First-principles data

compound & symmetry & case & method & result \\
\hline
Y₄AsP₂ & Cmcm & - & DFT-r2SCAN & elastic constant (C44) 39.9 GPa; elastic constant (C55) 39.5 GPa; elastic constant (C66) 63.4 GPa \\
Pt₅Au & P4/mmm & P = 10 GPa & TPSS & volume 15.1 Å³ per atom \\